We ran r²SCAN on LaMn₂Sn₂ intermetallic (space group I4/mmm, no. 139) (remark: not the ground state) and found that its formation energy per atom is -0.5 eV/atom.
We ran r²SCAN on La₂Au intermetallic (space group Pnma, no. 62) and found that its formation energy per atom is -0.6 eV/atom.
We ran HSE06 on Cd₃In₂GaBi₃S₃ (space group Cm, no. 8) (remark: doubtful: it includes the strain energy of another functional's geometry) and found that its formation energy per atom is -0.3 eV/atom.
When the bismuth indium chloride BiInCl₆ (space group R3̄, no. 148) is calculated with WC (remark: doubtful: it includes the strain energy of another functional's geometry), the formation energy per atom is -1.0 eV/atom.